* CHf₂In MAX phase: r2SCAN G 101 GPa, modulus of elasticity in tension 244 GPa